We ran r2SCAN+rVV10 on La3CoBi in Pm-3m and found that its cell volume (Z = 1) is 147.2 Å³.
We ran hybrid DFT (HSE06) on LiFeBr4 in I-4 and found that its cell volume is 419.5 Å³, its number of atoms in the cell is 12 and its volume per atom is 34.96 Å³.
When Nb6AlIn in Pm-3 is calculated with PET-MAD-S 1.6 (machine-learned potential), the cell volume (8 atoms) is 145.4 Å³ and the volume per atom is 18.18 Å³.
We ran DFT (r2SCAN) on Bi3Ir3O11 in Pn-3 and found that its cell volume (68 atoms) is 831.0 Å³.
We ran DFT (r2SCAN) on Co₆Ir in I4/mmm, No. 139 and found that its cell volume is 332.1 Å³ and its number of formula units Z is 4.
When SrHg in Pm3̄m, No. 221 is calculated with DFT (PBE), the cell volume (2 atoms) is 64.94 Å³ and the volume per atom is 32.47 Å³.
When Na₃TaS₂Se₂ in Fmm2, No. 42 is calculated with r2SCAN+rVV10, the cell volume (32 atoms) is 768.6 Å³.
We ran PBE0 on alpha-CuN₃ and found that its cell volume (32 atoms) is 582.4 Å³.